Simulation summary

formula & symmetry & case & functional & remark & result \\
\hline
TlEu(CO3)2 & C2/c & - & r2SCAN & - & hole mass (at 2° from [101]) 1.6 m_e; hole mass (along b) 1.7 m_e; hole mass (at 12° from [10−1]) 19 m_e \\
Cs3FeI3Br2F & Pc & - & r²SCAN+U & - & bulk modulus 11 GPa \\
ZrPtSi (zirconium platinum silicide) & Pnma & - & HSE06 + spin-orbit coupling & - & undoped Seebeck coefficient (a, 300 K) 24 μV/K; undoped Seebeck coefficient (a, 600 K) 54 μV/K; undoped Seebeck coefficient (a, 900 K) 50 μV/K; undoped Seebeck coefficient (b, 300 K) -26 μV/K; undoped Seebeck coefficient (b, 600 K) -36 μV/K; undoped Seebeck coefficient (b, 900 K) -36 μV/K \\
Zr5FeSb3 & P63/mcm & - & r2SCAN & - & states at Fermi level with spin-orbit coupling 0.56 per eV per atom \\
Au3Sb2 (gold antimonide) & Pbam & (010) surface, thickness t = 8.4 Å & PBEsol & - & density of states within about 0.2 eV of the Fermi level 0.460 states/eV per atom \\
sodium arsenide & P6_3/mmc & Na-site Ca (CaNa), Wyckoff position 4f (1/3, 2/3, 0.58) & HSE06 & further charges may be stable & transition level above valence band (+1/0) 0.74 eV; transition level below conduction band (+1/0) 0.00 eV \\
Y2NBi & P4/nmm & - & PBEsol & - & lowest optical phonon at the zone centre (negative if imaginary) 49.78 cm⁻¹ \\
Dy3CuGeSe7 & P63 & - & r2SCAN & - & elastic constant (C11) 110 GPa; elastic constant (C12) 38.4 GPa; elastic constant (C13) 46.1 GPa; elastic constant (C33) 56.4 GPa; elastic constant (C44) 32.4 GPa \\
BaSr2Pt & Cmcm & - & r²SCAN+rVV10 & - & states at Fermi level with spin-orbit coupling 0.53 per eV per atom \\
PrCu3Fe4O12 & Im-3 & - & r²SCAN+U & without LO-TO splitting & top optical phonon 593 cm⁻¹ \\
Ba8RhAu3 & C222 & - & r2SCAN & - & shear modulus 7.7 GPa; Young's modulus 19.6 GPa; Poisson ratio 0.27; density 5.16 g/cm³; hydrostatic bulk modulus 13.8 GPa; universal anisotropy index 0.19 \\
Mn-Ni-Ga-Al compound Mn3Ni9Ga3Al & Pm-3m & - & r2SCAN & - & unscreened plasma energy of free electrons 5.61 eV; lowest plasmon 15.52 eV; sunlight absorbed by an opaque piece 40 %; daylight through a 10 nm film 28 %; mean interband ε2 from 800 to 2500 nm 14 \\